Simulation summary

GFN1-xTB (tight binding) gives cubic GaN a volume of the unit cell (Z = 4) of 103.3 Å³.

r²SCAN predicts that LaRh3B2 (P6/mmm) has a volume of the unit cell (6 atoms) of 81.78 Å³.

PBEsol gives 1T-LiTiS2 (P-3m1) a volume of the unit cell of 61.02 Å³, a number of atoms in the cell of 4 and a volume per atom of 15.26 Å³.

PBEsol gives KBiTi2O6 (Pmm2) a volume of the unit cell of 126.5 Å³ and a number of formula units Z of 1.

PBEsol predicts that Zr2VSi2 (P4/mbm) has a volume of the unit cell of 165.7 Å³ and a number of formula units Z of 2.

PBEsol predicts that Zr3Pt2NiSi3 (Imm2) has a volume of the unit cell of 319.6 Å³ and a number of atoms in the cell of 18.

PBE+U gives Ba2NiSn2O7 (P1) a volume of the unit cell (Z = 2) of 447.8 Å³.

LDA gives AlCu (I4_1/amd) a volume of the unit cell (8 atoms) of 101.4 Å³.